Sc2S2Te (Immm); TM; unit cell volume (Z = 2) 246.0 Å³
tetragonal Dy1 O2 Sb1 Th1 (P4/nmm, no. 129); r²SCAN; unit cell volume 199.7 Å³; number of formula units Z 2
tetragonal rhodium aluminum phosphide Rh2Al3P (P-4m2, no. 115); GGA-PBEsol; unit cell volume (6 atoms) 94.62 Å³
RuIr2 (P-3m1); r²SCAN; unit cell volume (Z = 1) 41.91 Å³
monoclinic Cr1 F2 O2 Sn1 (C2/c, no. 15); PBE+U; unit cell volume (24 atoms) 345.4 Å³
WSe2 (P31m); GGA-PBE; unit cell volume (9 atoms) 225.5 Å³
ScZr3Sb2 (P4/nmm); r²SCAN; unit cell volume 274.1 Å³; number of formula units Z 2
tetragonal intermetallic NbNiCu (I4mm, no. 107); r²SCAN; unit cell volume 80.07 Å³; number of atoms in the cell 6; volume per atom 13.35 Å³
51R-SiC (R3m); PET-OMat-S (machine-learned potential); unit cell volume (hexagonal axes, 102 atoms) 1070 Å³
chalcopyrite CuInTe2; DFT-LDA; unit cell volume 454.4 Å³; number of formula units Z 4
Zr4Ti4SiGe3 (I4mm); GGA-PBEsol; unit cell volume 420.4 Å³; number of formula units Z 2
tetragonal cesium copper titanium selenide Cs2Cu2TiSe4 (P4_2/mcm, no. 132); GGA-PBEsol; unit cell volume 475.4 Å³; number of atoms in the cell 18
tetragonal intermetallic La2MgCu2 (P4/mbm, no. 127); r²SCAN; unit cell volume (Z = 2) 246.8 Å³; volume per atom 24.68 Å³
tetragonal As2 Ga1 In1 P2 Sn1 Zn1 (P-42_1m, no. 113); r2SCAN+rVV10; unit cell volume 381.1 Å³; number of atoms in the cell 16
FrNa2I2Br (Cm); PET-MAD-S 1.6 (machine-learned potential); unit cell volume 926.9 Å³; number of atoms in the cell 24
tetragonal Al1 As1 O8 Sb1 Y1 (I-4m2, no. 119); r2SCAN+D3(BJ)-ATM+SOC; unit cell volume 290.2 Å³; number of atoms in the cell 24